compound; symmetry; system; functional; remark; result
Ca2NiCu(11-20); R3m; 4.0 Å film; mBEEF; doubtful: it includes the strain energy of another functional's geometry; E_surf 0.81 J/m²
Ta6ReTc; I4/mmm; -; r²SCAN; -; "ε2 at 0.5 eV excluding the intraband (Drude) term 23; ε2 at 0.75 eV excluding the intraband (Drude) term 18; ε2 at 1 eV excluding the intraband (Drude) term 18; ε2 at 1.25 eV excluding the intraband (Drude) term 22; ε2 at 1.5 eV excluding the intraband (Drude) term 22; ε2 at 2 eV excluding the intraband (Drude) term 20"
ErAuPb; F-43m; -; r²SCAN; -; "one-dimensional r.m.s. amplitude of vibration of erbium atoms at 298 K 0.084 Å; one-dimensional r.m.s. amplitude of vibration of gold atoms at 298 K 0.089 Å; one-dimensional r.m.s. amplitude of vibration of lead atoms at 298 K 0.084 Å"
CdZn2O3; Cc; at 300 K; r²SCAN; -; "50% quantile of the κL-weighted phonon frequency distribution for a 100 nm grain size 68 cm⁻¹; 90% quantile of the κL-weighted phonon frequency distribution for a 100 nm grain size 175 cm⁻¹"
Y3Cu9Zn2; Immm; -; r²SCAN; -; "small-sphere absorption in water over the 400–700 nm range 23 μm²/μm³; small-sphere absorption in water over the 700–1350 nm range 3.8 μm²/μm³"
Ti4CuAu3(021); Pmm2; -; r²SCAN; -; E_surf 1.63 J/m²
NH4VO(PO4)·H2O; P21; -; r2SCAN+U+rVV10 and HSE06; -; "elastic modulus c44 16.6 GPa; elastic modulus c55 10.2 GPa; elastic modulus c66 15.3 GPa; elastic modulus c15 -4.1 GPa; elastic modulus c25 -1.0 GPa; elastic modulus c35 -0.1 GPa"
FeIr5; Cmmm; +2.4% uniaxial strain along [100], other dimensions held; LDA; -; net spin moment 0.00 Bohr magnetons per atom